DFT results

compound; space group; method; result
Pr2Mn2O3Se2; #139; DFT (r2SCAN); "volume of the conventional unit cell 319.3 Å³; number of atoms in the cell 18"
Pb2CdSnSe4; #166; DFT-PBEsol; volume of the conventional unit cell (hexagonal axes, Z = 3) 631.0 Å³
NaGaAs; C2/m; DFT-PBEsol; "volume of the conventional unit cell 276.2 Å³; number of formula units Z 4"
SrMn2P2; Pnma; r2SCAN+rVV10; "volume of the conventional unit cell 401.2 Å³; number of atoms in the cell 20"
Sc3Pd2Mg; #123; DFT-PBEsol; "volume of the conventional unit cell (Z = 1) 114.0 Å³; volume per atom 19.00 Å³"
InGa2P3; #119; DFT-PBEsol; "volume of the conventional unit cell 260.9 Å³; number of atoms in the cell 12"
BaMg2Ge2; #139; hybrid DFT (HSE06); "volume of the conventional unit cell 247.5 Å³; number of formula units Z 2; volume per atom 24.75 Å³"
PdCr2RuP4; #164; MACE-MPA-0 (machine-learned potential); "volume of the conventional unit cell 105.4 Å³; number of atoms in the cell 8; volume per atom 13.17 Å³"
SmPd2Pb; Fm-3m; DFT (r2SCAN); volume of the conventional unit cell (16 atoms) 330.2 Å³
AlNb2Mo2W; #8; DFT-PBEsol; "volume of the conventional unit cell (Z = 4) 383.0 Å³; volume per atom 15.96 Å³"
MoReP2; P-3m1; DFT (LDA); "volume of the conventional unit cell 55.23 Å³; number of atoms in the cell 4; volume per atom 13.81 Å³"
La2PtCu; Amm2; DFT (LDA); "volume of the conventional unit cell 188.6 Å³; number of formula units Z 2"
RbNbI2Cl4; #2; DFT (r2SCAN); volume of the conventional unit cell (8 atoms) 273.4 Å³
LuSbCl6; #5; r2SCAN+D3(BJ); "volume of the conventional unit cell 466.9 Å³; number of atoms in the cell 16; volume per atom 29.18 Å³"
antifluorite K2Se; -; DFT-PBE; "volume of the conventional unit cell 464.7 Å³; number of formula units Z 4"
Pb2ScOsO6; #12; DFT (r2SCAN); "volume of the conventional unit cell (Z = 2) 260.0 Å³; volume per atom 13.00 Å³"